## ScSbSe (P4/nmm), (110) surface, 13.4 Å film
HSE06 results
remark: doubtful
work function: 3.84 eV

## LiFeSi2 (Fm-3m), (110) surface, no spin
r2SCAN results
work function: 3.15 eV

## Fe4Ni (I4/m), (001) surface
r2SCAN results
work function: 3.89 eV

## TaTiCN (R3m), (112̄0) facet, 9.2-Å-thick slab
HSE06 results
work function: 3.56 eV

## Ga₄Sm₉ (I4/m), (100) facet, terminated by Sm over SmGa
r2SCAN results
work function: 3.32 eV

## FeBiOTe₂ (P1), (001) facet, terminated by Te over Bi
r2SCAN results
work function: 4.59 eV

## Fe2IrAl3 (P4/mmm), (110) surface, 8.2 Å film
HSE06 results
remark: doubtful
work function: 4.66 eV

## Heusler SnNi₂Mg, (110) facet, treated as non-magnetic
r2SCAN results
work function: 4.21 eV

## MoWTe₄, 2D form
r2SCAN results
work function: 4.68 eV

## IrLa₃Ge₂ (Pnma), (201) facet
r2SCAN results
work function: 3.15 eV

## silica (P2₁2₁2₁), (010) facet
r2SCAN results
work function: 7.01 eV
experiment: SiO2 (phase not stated): work function 5 eV

## IrFe₂Li₃As₃ (Pmmn), (001) facet
r2SCAN results
work function: 3.10 eV

## V4Zn5 (I4/mmm), (110) surface, ending in half a plane of Zn over V2Zn
r2SCAN results
work function: 4.23 eV

## AlB2-type MnB2 (P6/mmm), (11-23) surface
r2SCAN results
work function: 4.70 eV
experiment: MnB2 (P6/mmm): work function 4.13 eV (298 K)

## TiMn₂Ge (Fm3̄m), (110) facet
r2SCAN results
work function: 4.18 eV

## Al₃RhLa₂ (P6₃/mmc), (101̄1) facet, terminated by Al over Rh
r2SCAN results
work function: 3.43 eV

## Al₂Y₂Si₂As (R3̄m), (011̄8) facet
r²SCAN+rVV10 results
work function: 4.20 eV

## MAB phase Mn2AlB2 (Cmmm), (061) surface
r2SCAN results
work function: 4.39 eV

## Ag8In (I4/mmm), (001) surface, 8.3 Å film
r2SCAN results
work function: 4.26 eV

## AuTa₄ (Fmmm), (001) facet, 11.3-Å-thick slab
r2SCAN results
work function: 4.86 eV

## Ti2C (P-3m1), (10-10) surface, 10.5 Å film
vdW-DF3-opt2 results
work function: 3.09 eV

## Co₅GeSi₄ (P4/m), (110) facet, 4.5-Å-thick slab
r2SCAN results
work function: 4.73 eV

## Y6Mg5Bi (Immm), (011) surface, ending in Y over Bi
r2SCAN results
work function: 3.01 eV

## Ir₈Mn (I4/mmm), (100) facet
r2SCAN results
work function: 4.84 eV

## Zr₇S₁₂ (P1̄), (001) facet, terminated by 6 S over Zr and 4 Zr
r2SCAN results
work function: 5.27 eV

## Al₈Re₃Sc (P6/mmm), (202̄1) facet
r2SCAN results
work function: 4.10 eV

## SnNiMn (Cmcm), (011) facet
r2SCAN results
work function: 4.30 eV

## AlCoSi (Pnma), (111) facet, treated as non-magnetic
r2SCAN results
work function: 4.47 eV

## GaSc₃O (P6₃/mmc), (101̄0) facet, 15.8-Å-thick slab
HSE06 results
work function: 3.96 eV

## SnInAu₂ (R3m), (112̄0) facet, 5.9-Å-thick slab
r2SCAN results
work function: 4.36 eV

## Pt₃NiSi₄ (P2₁/m), (100) facet, terminated by a half layer of Si over 2 Si
r2SCAN results
work function: 5.02 eV

## Ta2NiAs (P21/m), (11-2) surface, no spin
r2SCAN results
work function: 4.38 eV